Zr₃TiP₂Te₄ (Pm, No. 6); rVV10; atomic volume 25.0 Å3/atom